Computed values

Compound, Space group, System, Method, Frequency at which the normalised accumulated lattice thermal conductivity reaches 50% [cm^-1], Frequency at which the normalised accumulated lattice thermal conductivity reaches 90% [cm^-1]
Cu3TaTe3Se, R3m, at T = 300 K, r²SCAN+rVV10, 32, 57